[GGA-PBEsol] Ti6Al2O [Fm-3m, #225]: formation energy per atom = -0.90 eV atom⁻¹
[r2SCAN+rVV10] SrPu3Br8 [R-3m, #166]: formation energy per atom = -1.91 eV atom⁻¹
[r2SCAN+U] quadruple perovskite DyCu3Fe4O12 [Im-3]: formation energy per atom = -1.62 eV atom⁻¹
[r2SCAN meta-GGA] Sc3FeRu2 [P4/mmm]: formation energy per atom = -0.38 eV atom⁻¹